SnSi3O8 [P2/m] by MACE-MPA-0 (machine-learned potential) -> unit-cell volume (12 atoms) 109.5 Å³
ScNi$_{5}$In$_{7}$ [No. 44] by r2SCAN meta-GGA -> unit-cell volume 445.1 Å³, number of formula units Z 2
YMnZr$_{5}$Mo$_{11}$O$_{48}$ [No. 8] by r²SCAN+rVV10 -> unit-cell volume 2006 Å³, number of atoms in the cell 132
RbGdSe$_{2}$ [No. 166] by r2SCAN meta-GGA -> unit-cell volume (hexagonal axes) 376.6 Å³, number of atoms in the cell 12, volume per atom 31.38 Å³
HfCl [P4/nmm] by r²SCAN+D4 -> unit-cell volume (Z = 2) 84.16 Å³
CaMgGe2 [Cmmm] by r2SCAN meta-GGA -> unit-cell volume 1292 Å³, number of atoms in the cell 56
Be$_{2}$Zn$_{3}$Se$_{5}$ [No. 160] by r2SCAN meta-GGA -> unit-cell volume (hexagonal axes) 616.4 Å³, number of formula units Z 3, volume per atom 20.55 Å³
GeSe$_{2}$ [No. 92] by PET-OMat-S+D3(BJ) (machine-learned potential) -> unit-cell volume (Z = 4) 310.8 Å³
Ti$_{4}$Fe$_{5}$Al [No. 123] by DFT (PBEsol) -> unit-cell volume (Z = 1) 122.1 Å³
Sr$_{2}$HfSnO$_{6}$ [No. 225] by r2SCAN meta-GGA -> unit-cell volume (Z = 4) 545.3 Å³
K$_{2}$MnV$_{2}$O$_{7}$ [No. 113] by r²SCAN+U -> unit-cell volume (Z = 2) 409.4 Å³, volume per atom 17.06 Å³
NbPdTe$_{4}$ [No. 8] by r²SCAN+rVV10 -> unit-cell volume (12 atoms) 316.3 Å³, volume per atom 26.36 Å³
Sc$_{2}$SbSe [No. 59] by DFT (PBEsol) -> unit-cell volume 180.4 Å³, number of atoms in the cell 8
Al8AsP3Sb4 [I-4m2] by DFT (PBE) -> unit-cell volume 822.0 Å³, number of formula units Z 2, volume per atom 25.69 Å³
rhombohedral BaTiO3 [R3m] by MACE-MPA-0+D3(BJ) (machine-learned potential) -> unit-cell volume (hexagonal axes, 15 atoms) 196.6 Å³, volume per atom 13.11 Å³
CaVF$_{6}$ [No. 2] by r²SCAN+U -> unit-cell volume (8 atoms) 120.2 Å³, volume per atom 15.03 Å³